[DFT (r2SCAN)] Pd2RhTe4 (C2/m): free-carrier plasma energy without interband screening = 3.91 eV, minimum Drude plasma frequency over polarization directions = 3.22 eV, lowest plasmon energy = 18.17 eV, negative of the ratio of the real to the imaginary part of the permittivity at 633 nm = 0.39, percentage of solar radiation absorbed by an opaque slab = 35 %, daylight transmission at 10 nm thickness = 27 %